Simulation summary

Calculations on Al4Ge4Si3As5 (space group P-4m2, #115) with DFT (r2SCAN) yield a cell volume V (16 atoms) of 359.8 Å³.
Calculations on SrCu2Se4 (space group I41/a, #88) with DFT (PBEsol) yield a conventional cell volume of 669.1 Å³, a number of formula units Z of 4 and a volume per atom of 23.90 Å³.
With HSE12s, we obtain for BaSrMnTeO6 (space group F-43m, #216) (remark: not the ground state) a unit cell volume (40 atoms) of 531.7 Å³ and a volume per atom of 13.29 Å³.
With DFT (LDA), we obtain for Ge2Ga2S5 (space group P-3m1, #164) a volume of the unit cell (9 atoms) of 163.7 Å³ and a volume per atom of 18.19 Å³.
Calculations on Pb2TiSnO6 (space group Fm-3m, #225) with DFT (r2SCAN) yield a conventional cell volume (Z = 4) of 513.7 Å³.
Calculations on ZrGe5O3 (space group P31m) with SevenNet-0 (machine-learned potential) (remark: doubtful: it relaxed to a cell whose proportions differ from the given one's by over 8%) yield a volume of the conventional unit cell (Z = 1) of 143.8 Å³ and a volume per atom of 15.98 Å³.
Calculations on Pt2Si (space group Fm-3m) with optB86b-vdW yield a unit cell volume (12 atoms) of 187.1 Å³.
With DFT (r2SCAN), we obtain for Cr3Ru2InGe (space group P4/nmm, #129) a unit cell volume of 209.2 Å³ and a number of atoms in the cell of 14.
Calculations on CoNi3Ge2Si2 (space group Pm, #6) with DFT (PBE) yield a cell volume of 102.8 Å³ and a number of formula units Z of 1.
With DFT (r2SCAN), we obtain for HfGeSiO6 (space group P2, #3) a volume of the conventional unit cell of 161.2 Å³ and a number of atoms in the cell of 9.
Calculations on InGa3Al2N6 (space group Cm, #8) with PET-OMat-S (machine-learned potential) yield a volume of the conventional unit cell (Z = 2) of 288.0 Å³.
With SevenNet-l3i5 (machine-learned potential), we obtain for AgCuGa2Se4 (space group I-4, #82) a volume of the conventional unit cell (Z = 2) of 387.3 Å³.
Calculations on Mg3P2 (space group P-3m1) with DFT (r2SCAN) yield a volume of the conventional unit cell (5 atoms) of 97.19 Å³.
With r2SCAN+U, we obtain for Mn2FeRuO6 (space group R3, #146) a unit cell volume (hexagonal axes, Z = 3) of 320.7 Å³.
Calculations on Mn2NiCuAs2 (space group P-62m, #189) with DFT (r2SCAN) yield a volume of the conventional unit cell of 258.7 Å³ and a number of formula units Z of 3.
Calculations on ZrTiS4 (space group Cmmm, #65) with DFT (PBE) yield a cell volume of 259.8 Å³ and a number of formula units Z of 2.
With DFT (r2SCAN), we obtain for Mo3IrPtAl3 (space group P3, #143) a unit cell volume (24 atoms) of 362.3 Å³.
Calculations on In4SiGeS2Te4 (space group Amm2, #38) with PET-MAD-S 1.6 (machine-learned potential) yield a unit cell volume of 642.3 Å³ and a number of formula units Z of 2.
Calculations on FeSe (iron selenide) (space group P4/nmm, #129) with DFT (LDA) (remark: doubtful) yield a unit cell volume (4 atoms) of 68.54 Å³.
With r2SCAN+D3(BJ), we obtain for Hf2ThO3I6 (space group Cm, #8) a conventional cell volume (24 atoms) of 614.6 Å³ and a volume per atom of 25.61 Å³.
Calculations on Sr7GeN6 (space group Pbcn, #60) with DFT (r2SCAN) yield a unit-cell volume (Z = 4) of 1049 Å³.
With r2SCAN+rVV10, we obtain for LiBaN (space group P4/nmm, #129) a cell volume (Z = 2) of 118.7 Å³ and a volume per atom of 19.78 Å³.
With DFT (PBEsol), we obtain for RaGaAl (space group P-6m2, #187) a volume of the conventional unit cell of 91.08 Å³ and a number of formula units Z of 1.
Calculations on Fe5PtNi2 (space group I4/mmm) with hybrid DFT (HSE06) yield a cell volume V (Z = 2) of 201.5 Å³ and a volume per atom of 12.60 Å³.
Calculations on YTi2TaO8 (space group I-4m2) with MACE-MPA-0 (machine-learned potential) yield a unit cell volume of 305.7 Å³ and a number of formula units Z of 2.
Calculations on body-centered cubic barium with hybrid DFT (HSE06) yield a volume of the conventional unit cell of 134.0 Å³ and a number of atoms in the cell of 2.
Calculations on PdSe2 (palladium diselenide) (space group Pa-3, #205) with DFT (PBEsol) yield a unit cell volume of 233.2 Å³ and a number of atoms in the cell of 12.
Calculations on As2S3 (arsenic trisulfide) (space group Pnma, #62) with rev-vdW-DF2 yield a unit cell volume of 428.6 Å³ and a number of formula units Z of 4.
Calculations on SrRh2GeP (space group I4mm) with BEEF-vdW (remark: doubtful: it relaxed to a cell whose proportions differ from the given one's by over 8%) yield a unit-cell volume (10 atoms) of 196.0 Å³.
With DFT (PBE), we obtain for LiLa2RuO6 (space group P21/c, #14) (remark: not the ground state) a unit cell volume of 252.8 Å³, a number of formula units Z of 2 and a volume per atom of 12.64 Å³.
With GFN1-xTB (tight binding), we obtain for WSSe (space group Cm, #8) a volume of the unit cell of 213.5 Å³ and a number of formula units Z of 4.
Calculations on K2SrH2Br2 (space group P4/mmm, #123) with r2SCAN+D3(BJ) yield a conventional cell volume (7 atoms) of 222.4 Å³.